Q: What does MACE-MPA-0 (machine-learned potential) give for KRb3Ag4Se4 in I4mm ([001], [110] shear strain component = +1.8%)?
A: The lowest Γ-point phonon frequency excluding acoustic modes (imaginary reported as negative) is 33.86 1/cm.

Q: What does DFT-PBEsol give for Mg2Cu3Bi in R-3m?
A: The lowest Γ-point phonon frequency excluding acoustic modes (imaginary reported as negative) is 56.37 1/cm.

Q: What does MACE-MPA-0 (machine-learned potential) give for Sn3Ge3Si2 in P3m1?
A: The lowest Γ-point phonon frequency excluding acoustic modes (imaginary reported as negative) is 38.68 1/cm.

Q: What does DFT-r2SCAN give for Sr2CrNbO6 in C2/m (+3% uniaxial strain along [010]) (remark: not the ground state)?
A: The lowest Γ-point phonon frequency excluding acoustic modes (imaginary reported as negative) is -52.88 1/cm.